Computed values

Within r2SCAN with HSE06 band edges, a F-for-O substitution in geikielite (magnesium metatitanate) (space group No. 148) (at the defect's most favorable μ limit) (remark: further charges may be stable) is found to have a formation energy (E_F = E_g/2) of -1.04 eV.
Within TASK, Nb2NaRbSe4 (space group No. 160) is found to have a computed difference between the minimum direct gap and the fundamental gap with the TASK functional of 0.25 eV.
Within SG4, In5GaP4Sb2 (space group C222) (+1% uniaxial strain along [010], other dimensions held) is found to have a lowest zone-center optical phonon frequency (negative if imaginary) of 40.33 cm⁻¹.
Within r²SCAN, Al4MnZnSe8 (space group No. 5) is found to have a phonon contribution to the Helmholtz free energy (T = 50 K) of 36 meV atom⁻¹, a phonon contribution to the Helmholtz free energy (T = 100 K) of 32 meV atom⁻¹, a phonon contribution to the Helmholtz free energy (T = 200 K) of 13 meV atom⁻¹, a phonon contribution to the Helmholtz free energy (T = 298 K) of -16 meV atom⁻¹, a phonon contribution to the Helmholtz free energy (T = 600 K) of -146 meV atom⁻¹ and a phonon contribution to the Helmholtz free energy (T = 1000 K) of -378 meV atom⁻¹.